Simulation summary

1. BaMn4O12Sr3 (P-6m2): r2SCAN+U and HSE06 highest polar longitudinal optical phonon frequency 798 cm-1
2. Ba2CoO6Sb (I4/mmm): r2SCAN+U and HSE06 highest polar longitudinal optical phonon frequency 723 cm-1